Within r2SCAN, a Si-on-Au substitution (Si<sub>Au</sub>) in auricupride (AuCu<sub>3</sub>) (1 out of 8) is found to have a DOS near E<sub>F</sub> (about ±0.4 eV) of 0.287 states/eV per atom.
A Pm-on-In substitution (Pm<sub>In</sub>) in ScInTe<sub>3</sub> [Cmc2<sub>1</sub>, no. 36] (in the growth environment that most promotes this defect) was studied in r2SCAN+rVV10 with HSE06 band edges, where its defect formation energy ΔH<sub>D</sub>,q (q = 0, E<sub>F</sub> = E<sub>V</sub>) equals 1.09 eV.
SrMg<sub>3</sub>Pt<sub>2</sub> [C2/m, no. 12] was studied in r2SCAN, where its ρλ along the worst axis equals 28.9 ×10⁻¹⁶ Ω m².
Tl<sub>2</sub>PbNiO<sub>6</sub> [C2, no. 5] was studied in r2SCAN+U, where its number of electrons in occupied 6s states per Tl atom equals 0.9, its occupied Tl 6s band centre relative to E<sub>F</sub> equals -5.53 eV, its number of electrons in occupied 6p states per Tl atom equals 0.7, its occupied Tl 6p band centre relative to E<sub>F</sub> equals -3.18 eV, its number of electrons in occupied 6s states per Pb atom equals 0.9 and its occupied Pb 6s band centre relative to E<sub>F</sub> equals -7.35 eV.